At the r2SCAN+rVV10 level, B19 TiAu martensite shows an energy of formation of -0.5 eV per atom. According to HSE06 hybrid DFT, CsBaYF6 [R3, #146] has an energy of formation of -3.8 eV per atom.